Calculated properties

With r2SCAN, we obtain for S3 Sc2 (Immm) a total magnetic moment per formula unit of 0.00 μB.
With revTPSS, we obtain for Bi2 Fe1 O6 Ru1 (R3) (remark: another spin order may be lower) a total magnetic moment per formula unit of 4.05 μB.
Calculations on Co8WO4(SO4)7 (Cmm2) with r2SCAN+U yield a total magnetic moment per formula unit of 0.00 μB.
With r2SCAN+rVV10, we obtain for Rb3AuPb4 (Imm2) a total magnetic moment per formula unit of 0.00 μB.
Calculations on ScNiCoIn (F-43m) with LDA yield a total magnetic moment per formula unit of 0.00 μB.
With HSE06, we obtain for Co1 Cs2 O3 (Cmcm) a total magnetic moment per formula unit of 0.00 μB.
With r2SCAN+U, we obtain for SrGaMoO5 (C2/c) a total magnetic moment per formula unit of 0.00 μB.
Calculations on Ga4 Se3 Te1 (Cm) with r2SCAN+rVV10 yield a total magnetic moment per formula unit of 0.00 μB.
Calculations on Ca2 O6 Ti1 V1 (P4/mmm) with r2SCAN (remark: another spin order may be lower) yield a total magnetic moment per formula unit of 1.00 μB.
Calculations on Ag3 Co6 Rh1 (P3m1) with HSE06 (remark: another spin order may be lower) yield a total magnetic moment per formula unit of 13.36 μB.
Calculations on LiMnPO4 (P-42c) with PBEsol (remark: another spin order may be lower) yield a total magnetic moment per formula unit of 5.00 μB.
With r2SCAN, we obtain for S1 Zr1 (P4/nmm) a total magnetic moment per formula unit of 0.00 μB.
Calculations on Co1 Ni1 Pt1 (P3m1) with vdW-DF-C09 (remark: another spin order may be lower) yield a total magnetic moment per formula unit of 2.76 μB.
Calculations on TiMn2GaC2 (P63/mmc) with r2SCAN yield a total magnetic moment per formula unit of 0.00 μB.
Calculations on D03 Fe3Ga (Fm-3m) with PBE yield a total magnetic moment per formula unit of 6.17 μB.
Calculations on B1 O6 Sc3 (Cmc21) with HSE06+D3 yield a total magnetic moment per formula unit of 0.00 μB.
With PBE, we obtain for As4 P4 Sc11 V1 (P4/m) (remark: another spin order may be lower) a total magnetic moment per formula unit of 1.84 μB.
Calculations on In2 N4 Sn1 Zn1 (Pmn21) with r2SCAN yield a total magnetic moment per formula unit of 0.00 μB.
Calculations on Al2 Sb1 Se6 Y1 (Pm) with r2SCAN+rVV10 yield a total magnetic moment per formula unit of 0.00 μB.
With r2SCAN, we obtain for Cr3 Cu2 S8 Sb1 (R-3m) a total magnetic moment per formula unit of 0.00 μB.
Calculations on RbBaCuC4 (R3m) with HSE06 yield a total magnetic moment per formula unit of 0.00 μB.
With r2SCAN, we obtain for Ca5 Cl4 S3 (C2/m) a total magnetic moment per formula unit of 0.00 μB.
With r2SCAN, we obtain for VGaO3 (P63/mmc) a total magnetic moment per formula unit of 2.0 μB.
With r2SCAN+rVV10, we obtain for Cr9 Te16 (P-3m1) (remark: the magnetic order is undecided) a total magnetic moment per formula unit of 0.00 μB.
With r2SCAN, we obtain for Sr2CoGe2O7 (P-421m) a total magnetic moment per formula unit of 0.00 μB.
With r2SCAN, we obtain for Cu1 Ga1 S4 Zn2 (I-4) a total magnetic moment per formula unit of 0.00 μB.
Calculations on Ge1 Mg9 Se13 Zn3 (R3) with r2SCAN yield a total magnetic moment per formula unit of 0.00 μB.
Calculations on Bi7Mg5Te16 (R3m) with r2SCAN+rVV10 yield a total magnetic moment per formula unit of 0.00 μB.
Calculations on Au9 Mn1 Pt2 (P4/mmm) with LDA (remark: another spin order may be lower) yield a total magnetic moment per formula unit of 4.43 μB.
With PBEsol, we obtain for L12-ordered Fe3Pt a total magnetic moment per formula unit of 8.42 μB.
Calculations on PbPtF4 (I4/mcm) with r2SCAN yield a total magnetic moment per formula unit of 0.00 μB.
Calculations on Ni1 Pt6 Ru1 (P4/mmm) with HSE06 (remark: another spin order may be lower) yield a total magnetic moment per formula unit of 6.34 μB.